At the r²SCAN level, CsLiMoO4 (P63) shows an average Bader charge of Cs of 0.90 e, an average Bader charge of Li of 0.90 e, an average Bader charge of Mo of 2.69 e and an average Bader charge of O of -1.12 e. At the r²SCAN level, Nb4AlC2As (P-6m2) shows an average Bader charge of Nb of 1.28 e, an average Bader charge of Al of -0.30 e, an average Bader charge of C of -1.86 e and an average Bader charge of As of -1.08 e.